DFT results

* CuPS (Pnma): rev-vdW-DF2 formation energy -0.26 eV per atom